CuCd2InS4(101) slab (space group I-42m), terminated by half a layer of Cu over S by r²SCAN -> direction-averaged surface stress (tensile positive) -0.2 N/m
HgGa4As4Se(11-20) slab (space group R3m), terminated by HgGa4As4Se over HgGa4As4Se by r2SCAN+rVV10 -> direction-averaged surface stress (tensile positive) 0.8 N/m
Sn2P2S6 (space group P21/c), (010) surface, ending in S over S by r²SCAN -> direction-averaged surface stress (tensile positive) 0.1 N/m
CaPtSi(010) slab (space group P21/c), terminated by Pt over CaSi by r²SCAN -> direction-averaged surface stress (tensile positive) 0.9 N/m
Sr3Zn3Al(010) slab (space group C2/m), terminated by Sr3Zn3Al over Sr3Zn3Al by r²SCAN -> direction-averaged surface stress (tensile positive) 0.8 N/m
MnGe2F6(001) slab (space group C2/c), terminated by F over GeF2 by r2SCAN+U -> direction-averaged surface stress (tensile positive) 0.4 N/m
double perovskite Sr2CaReO6(10-1) slab, terminated by O over O by r²SCAN -> direction-averaged surface stress (tensile positive) 0.5 N/m
rock-salt ScSb (space group Fm-3m), (111) surface, ending in half a plane of Sb over Sc by r2SCAN+rVV10 -> direction-averaged surface stress (tensile positive) 0.0 N/m